First-principles data

Al₉TiY₂ [P3̄m1] was studied in DFT (PBEsol), where its volume of the unit cell (Z = 1) equals 211.4 Å³.

Within DFT (r2SCAN), Pt4Zn3Ge3Si2 [P-43m] is found to have a volume of the unit cell of 204.1 Å³, a number of atoms in the cell of 12 and a volume per atom of 17.01 Å³.

Within DFT (PBEsol), AuInPd₂Sn [P3m1] is found to have a volume of the unit cell of 94.62 Å³, a number of formula units Z of 1 and a volume per atom of 18.92 Å³.

Within DFT (r2SCAN), AsMnTe [P2₁/c] is found to have a volume of the unit cell of 285.8 Å³, a number of atoms in the cell of 12 and a volume per atom of 23.82 Å³.